Simulation summary

Task: estimate the DFT-r2SCAN result for Si4O5(PO4)2 (space group P-1).
Answer: theoretical density 2.44 g/cm^3 and energy of cohesion 5.97 eV atom⁻¹

Task: estimate the DFT-PBEsol result for face-centered cubic Ir (at a pressure of 4 GPa).
Answer: average DOS within approximately ±0.2 eV of the Fermi level 0.903 states/eV per atom, mean magnitude of the group velocity on the Fermi surface 7.954 10⁵ m/s, VRH shear modulus G 252.4 GPa, modulus of elasticity (Hill average) 628.2 GPa, elastic modulus C11 676.3 GPa and elastic modulus C12 276.4 GPa
When Ir (Fm-3m) at ambient pressure is measured, the Young's modulus is 517 GPa (polycrystal, annealed) and the C12 is 242 GPa (single crystal, 300 K). When Ir (fcc, Fm-3m) at ambient pressure is measured, the shear modulus is 209 GPa and the C11 is 580 GPa (298 K).

Task: estimate the r²SCAN+rVV10 result for PdPtSe2 (space group R3m).
Answer: volume 19.6 Å^3/atom

Task: estimate the DFT-r2SCAN result for orthorhombic NaSc(SeO3)2 (space group Pnma, No. 62).
Answer: formation energy per atom -1.86 eV atom⁻¹

Task: estimate the LAK result for trigonal Zn2SSe (space group P3m1, No. 156).
Answer: hole effective mass m_h* harmonically averaged over directions 0.422 mₑ

Q: What does MACE-MPA-0 (machine-learned potential) give for Fe2NiPtB4 (space group Pm)?
A: The formation energy per atom is -0.13 eV atom⁻¹.

Task: estimate the DFT-PBE result for tetragonal Li2CN2 (space group I4/mmm, No. 139).
Answer: theoretical density 1.50 g/cm^3, energy relative to competing phases -349 meV atom⁻¹ and energy of cohesion 5.01 eV atom⁻¹
When it is measured, the density is 1.51 g/cm³ (tetragonal).

Task: estimate the r²SCAN+rVV10 result for tetragonal K2CaH4 (space group I4/mmm, No. 139).
Answer: volume 19.2 Å^3/atom

Q: What does r²SCAN+rVV10 give for triclinic CuZn(OH)4 (space group P1, No. 1)?
A: The computed E_g is 1.42 eV.

Task: estimate the DFT-HSE06 result for cubic SnO (space group P213, No. 198).
Answer: computed E_g 2.81 eV
When SnO (P4/nmm) is measured, the band gap is 0.7 eV.

Task: estimate the GW (G₀W₀@PBE) result for rhombohedral WSTe (space group R3m, No. 160).
Answer: computed direct gap E_g,dir 1.770 eV

Q: What does MACE-MPA-0 (machine-learned potential) give for hexagonal Ta2WN3 (space group P-6, No. 174)?
A: The volume is 10.8 Å^3/atom.

Q: What does r²SCAN+rVV10 give for tetragonal CsAuBr3 perovskite (space group I4/mmm, No. 139)?
A: The total magnetic moment per atom is 0.00 μB/atom.

Q: What does DFT-PBE give for CrTaO4 (space group I41md)?
A: The maximum atomic magnetic moment μ_max is 2.34 Bohr magnetons, the spontaneous magnetization is 0.00 T and the energy of the lowest non-ferromagnetic order relative to the ferromagnetic state is -5 meV per magnetic atom.

Q: What does DFT-PBE give for monoclinic Ti2TaC2 (space group C2/m, No. 12)?
A: The formation energy per atom is -0.77 eV atom⁻¹.

Q: What does GFN1-xTB (tight binding) give for zincblende InP (space group F-43m, No. 216) (-2% uniaxial deformation along [111])?
A: The lowest ω_opt(Γ) (< 0 if imaginary) is 335.9 cm⁻¹.

Q: What does PET-OMAD-S (machine-learned potential) give for GaSb-I?
A: The volume is 28.5 Å^3/atom.

Task: estimate the r²SCAN+rVV10 result for orthorhombic NbSBr (space group Imm2, No. 44).
Answer: theoretical density 5.07 g/cm^3, energy relative to competing phases 18 meV atom⁻¹ and energy of cohesion 5.03 eV atom⁻¹

Task: estimate the DFT-r2SCAN result for trigonal RaFeO3 (space group P-3m1, No. 164) (element: Fe).
Answer: range of ⁵⁷Fe Mössbauer isomer shifts across sites 0.59 mm/s and ⁵⁷Fe quadrupole splitting 0.46 mm/s

Task: estimate the DFT-r2SCAN result for cubic Au3Cd (space group Pm-3m, No. 221).
Answer: formation energy per atom -0.15 eV atom⁻¹

Task: estimate the DFT-r2SCAN result for tetragonal NiIr4 (space group I4/m, No. 87).
Answer: modulus of rigidity (G) 186 GPa and elastic modulus (E) 472 GPa

Task: estimate the DFT (LDA) result for a two-dimensional crystal of hexagonal WSeTe (space group P63mc, No. 186) (3-layer) (remark: doubtful).
Answer: E_vac − E_CBM 3.47 eV

Task: estimate the DFT-HSE06 result for AlSi3As (space group Cc).
Answer: volume 21.6 Å^3/atom

Task: estimate the r²SCAN+D3(BJ) result for monoclinic Zr2P3I3 (space group Pm, No. 6).
Answer: computed E_g 0.00 eV